MS-B86bl gives GaAl2In3P6 [C2/m] a cell volume of 446.0 Å³ and a number of atoms in the cell of 24.
DFT-r2SCAN predicts that Ti3C2 [R-3m] has a cell volume (hexagonal axes, 15 atoms) of 181.2 Å³ and a volume per atom of 12.08 Å³.
DFT-PBEsol predicts that SnV3N [Pm-3m] has a cell volume of 63.10 Å³, a number of atoms in the cell of 5 and a volume per atom of 12.62 Å³.
MACE-MPA-0 (machine-learned potential) predicts that Al6NiCo [R3m] has a cell volume (hexagonal axes, Z = 3) of 352.5 Å³.
DFT-PBE predicts that Y2GeSiO7 [Cm] has a cell volume (Z = 2) of 305.6 Å³ and a volume per atom of 13.89 Å³.
DFT-PBEsol gives Rb2CuAuI6 [I4/mmm] a cell volume (20 atoms) of 744.5 Å³.
MACE-MPA-0 (machine-learned potential) predicts that Lu2SbO2 [I4/mmm] has a cell volume (10 atoms) of 184.2 Å³ and a volume per atom of 18.42 Å³.
DFT-PBEsol gives AlNi4ZnP [P4/mmm] a cell volume (Z = 1) of 81.42 Å³ and a volume per atom of 11.63 Å³.
DFT-r2SCAN predicts that TlSb [C2/m] has a cell volume of 264.1 Å³ and a number of formula units Z of 4.
DFT-PBEsol predicts that Ni5V [Cmmm] has a cell volume of 127.5 Å³ and a number of atoms in the cell of 12.
DFT-PBE predicts that RhPSe [Pca2_1] has a cell volume of 200.9 Å³ and a number of atoms in the cell of 12.
PBE+D3(BJ) predicts that In2CdAg2S5 [P3m1] has a cell volume of 509.9 Å³, a number of atoms in the cell of 20 and a volume per atom of 25.49 Å³.